First-principles data

CuHg₂F₈ (C2/m) / r2SCAN meta-GGA / states at the Fermi level 0.19 per eV per atom
α-MnMoO4-type chromium vanadate / r2SCAN+U / rms displacement at 298 K (O, a) 0.092 Å / rms displacement at 298 K (O, b) 0.094 Å / rms displacement at 298 K (O, c) 0.089 Å
CrSeS (R3m) / r2SCAN+rVV10 / colour CIELAB (L*) 64 / colour CIELAB (a*) -5 / colour CIELAB (b*) -10 / colour CIELAB (C*) 11
Cd₃ZnTe₄ (P4̄3m), vacant Cd site (VCd) / r2SCAN+rVV10 with HSE06 band edges / transition level above valence band (-1/-2) 0.54 eV / transition level below conduction band (-1/-2) 1.17 eV